Computed values

- CaLaFe2O6 (Pmn21, No. 31): r²SCAN+U electrons per atom (filled shells, O 2p) 5.0, band centre from the Fermi level (filled shells, O 2p) -3.10 eV